DFT results

r2SCANh gives Ag3PO4 [P-43n] a unit-cell volume (16 atoms) of 217.4 Å³.

r2SCAN+rVV10 gives SrLaTaO₅ [C2/m] a unit-cell volume (Z = 4) of 431.7 Å³ and a volume per atom of 13.49 Å³.